Formula & Space group & Functional & Remark & Result \\
\hline
KH2PO3Te & Cm & DFT-LDA & - & cell volume V (16 atoms) 241.0 Å³ \\
intermetallic Zr4Ni5Ag3Sn4 & P-43m & PET-OMat-S (machine-learned potential) & - & unit cell volume (Z = 1) 275.9 Å³ \\
Hf4PN3 & P63/mmc & r²SCAN & - & cell volume (16 atoms) 208.2 Å³ \\
silver silicide AgSi & Immm & r2SCAN+SOC & - & cell volume (8 atoms) 142.8 Å³ \\
sodium lutetium fluoride & I41/amd & r²SCAN & - & unit cell volume 301.0 Å³; number of formula units Z 4 \\
BeHgS2 & R3m & PET-OMAD-S (machine-learned potential) & - & unit cell volume (hexagonal axes, Z = 3) 229.4 Å³; volume per atom 19.11 Å³ \\
tantalum phosphide & Cmcm & GGA-PBEsol & - & conventional cell volume (8 atoms) 119.2 Å³ \\
delta-TaN & Fm-3m & MACE-MPA-0 (machine-learned potential) & - & cell volume V 87.98 Å³; number of formula units Z 4 \\
sodium potassium selenide NaKSe & P4/nmm & HSE & - & conventional cell volume (6 atoms) 187.6 Å³ \\
ordered In0.25Al0.75P0.5Sb0.5 & Cm & DFT-LDA & - & conventional cell volume (16 atoms) 401.1 Å³ \\
Pt5SiP & P4/mmm & r²SCAN & - & unit cell volume (7 atoms) 104.4 Å³ \\
intermetallic VPd2Ag & P4/mmm & GGA-PBEsol & - & unit-cell volume 58.39 Å³; number of formula units Z 1 \\
intermetallic CaNiGa6 & P4/mmm & GGA-PBEsol & - & unit cell volume 139.3 Å³; number of formula units Z 1 \\
intermetallic Mo2Al3 & I4/mmm & LAK & - & conventional cell volume 156.6 Å³; number of atoms in the cell 10 \\
MnI2F2 & Cmmm & r2SCAN+U+rVV10 & - & conventional cell volume (Z = 2) 221.3 Å³ \\
CaCu5-type lanthanum pentanickel & - & SevenNet-l3i5 (machine-learned potential) & - & unit cell volume 85.45 Å³; number of formula units Z 1 \\
Si3As4 & P63/m & PET-OMat-S (machine-learned potential) & - & unit cell volume (Z = 2) 357.3 Å³; volume per atom 25.52 Å³ \\
In2Al3P4As & R3m & HSE12s & - & unit cell volume (hexagonal axes) 687.0 Å³; number of formula units Z 3; volume per atom 22.90 Å³ \\
LiSi4C2N3 & Cmc21 & r²SCAN & - & conventional cell volume (Z = 4) 396.4 Å³; volume per atom 9.910 Å³ \\
bismuth scandium selenide BiSc2Se5 & C2/m & r2SCAN+rVV10 & - & unit-cell volume 880.0 Å³; number of formula units Z 4; volume per atom 27.50 Å³ \\
K4CdSF4 & I4/mmm & r²SCAN & - & conventional cell volume (Z = 2) 387.4 Å³ \\
rhombohedral potassium niobium oxide & - & vdW-DF-cx & - & unit-cell volume (hexagonal axes, Z = 3) 197.9 Å³ \\
YSbF8 & P21/m & r²SCAN & - & cell volume V 270.4 Å³; number of atoms in the cell 20; volume per atom 13.52 Å³ \\
C16H28N2O2Zn & C2 & HSE06+D3 & - & volume of the conventional unit cell (Z = 4) 1682 Å³ \\
W2O3I4 & C2/m & r2SCAN+D4 & - & unit cell volume 481.7 Å³; number of formula units Z 2; volume per atom 26.76 Å³ \\
intermetallic BaCe2Rh6 & R-3m & GGA-PBE & - & unit-cell volume (hexagonal axes) 1024 Å³; number of formula units Z 6 \\
periclase (magnesia) & - & GGA-PBEsol & - & volume of the unit cell (8 atoms) 74.60 Å³; volume per atom 9.325 Å³ \\
Sn4Ge3C & P-43m & SevenNet-l3i5 (machine-learned potential) & - & unit-cell volume 205.4 Å³; number of formula units Z 1 \\
ordered Al0.5Ga0.5O & Imm2 & DFT-LDA & doubtful: it relaxed to a cell whose proportions differ from the given one's by over 8% & volume of the unit cell 103.0 Å³; number of atoms in the cell 8; volume per atom 12.88 Å³ \\
HfZr2Pt4As4 & I-42m & GGA-PBEsol & - & unit-cell volume 448.4 Å³; number of formula units Z 2 \\
intermetallic BaIn & Pm-3m & GGA-PBEsol & - & volume of the conventional unit cell (2 atoms) 73.81 Å³ \\
MnP-type platinum monogermanide & Pnma & r2SCAN+rVV10 & - & unit cell volume 129.8 Å³; number of formula units Z 4 \\